Simulation summary

RaVF6 (R-3m)
functional: r2SCAN+U
swelling on filling with Li: 16.6 %
mean voltage on filling with Li: 3.32 V
mean binding energy of Li in the voids: 3.32 eV per atom
energy above rivals once filled with Li: -17 meV per atom
mean voltage of filling it with Li: 3.32 V